First-principles data

formula; symmetry; system; theory; result
MnC6O6N2H6S2F6; No. 2; (021) face, ON termination above F, from the bulk band edges; DFT-HSE06; surface ionization energy 7.7 eV
N4 Na6 W1; No. 137; (101) face; DFT-r2SCAN; surface ionization energy 2.7 eV
Ga1 O4 P1; No. 20; (011) face; DFT-r2SCAN; surface ionization energy 8.2 eV
Ba1 Ca2 O8 V2; No. 148; (01-12) face, O termination above Ca, O and V, from the bulk band edges; DFT-r2SCAN; surface ionization energy 6.7 eV
Al1 Cd1 S1 Sb1; No. 160; (11-20) face, 4.3 Å film; DFT-PBEsol; surface ionization energy 5.6 eV
alpha-V2O5; No. 59; (100) face, 3.5 Å film; r2SCAN+D3(BJ); surface ionization energy 7.9 eV
Ge2 O7 Sr2 Zn1; No. 113; (100) face, a half layer of ZnO termination above O, from the bulk band edges; DFT-r2SCAN; surface ionization energy 6.5 eV
Ba3 P4; No. 43; (100) face; r2SCAN+rVV10; surface ionization energy 2.7 eV
C6H8CdN10O4; C2/c; (11-1) surface, ending in H (out of NH) over H (out of CH), N (out of ON), Cd, O (out of ON), C (out of CH), CO, N (out of NH) and NH2, from the bulk band edges; DFT-HSE06; surface ionization energy 7.2 eV
Ba1 Mn1 O8 S2; No. 150; (10-12) face; r2SCAN+U; surface ionization energy 6.7 eV
Au1 Rb1; No. 221; (211) face, Au1 Rb1 termination above Au1 Rb1, from the bulk band edges; DFT-HSE06; surface ionization energy 3.0 eV
YCo3O6; C2/m; (10-1) surface, ending in 3 O over YCo3, from the bulk band edges; r2SCAN+U; surface ionization energy 5.8 eV
S2 W1; -; 2D sheet, +1% biaxial strain in its plane; DFT (LDA); ionization energy 6.0 eV
Pt3 S8 Ta2; No. 55; (100) face, S termination above Pt, S, S, Ta and S, from the bulk band edges; DFT-r2SCAN; surface ionization energy 5.6 eV
SnGe2Se2Te; Cmc21; (110) surface, 11.4 Å film; DFT-r2SCAN; surface ionization energy 4.6 eV
K1 O1 Tl1; No. 12; (001) face, Tl termination above O, from the bulk band edges; DFT-HSE06; surface ionization energy 4.4 eV
H1 K1 S1; No. 160; (11-20) face, 4.9 Å film; DFT-r2SCAN; surface ionization energy 5.2 eV
Ag1 As1 O3; No. 148; (10-11) face, 12.4 Å film; DFT-r2SCAN; surface ionization energy 6.6 eV
Ir1 Mg3 O6; No. 148; (11-20) face, O termination above 2 Mg, from the bulk band edges; DFT-r2SCAN; surface ionization energy 5.9 eV
K1 O6 Sc1 Ti2; No. 15; (001) face, 11.7 Å film; DFT-HSE06; surface ionization energy 7.0 eV
Ca4 Mn2 O7; No. 64; (001) face; DFT-r2SCAN; surface ionization energy 4.6 eV
As1 K3 S4; No. 62; (010) face, K termination above S, from the bulk band edges; r2SCAN+rVV10; surface ionization energy 4.2 eV
Mn1 Rb2 Te2; No. 72; (010) face, Rb termination above Te, from the bulk band edges; r2SCAN+rVV10; surface ionization energy 3.7 eV
MgZnSi2As4; I-4; (101) surface, ending in half a plane of As over Mg, from the bulk band edges; DFT-r2SCAN; surface ionization energy 4.7 eV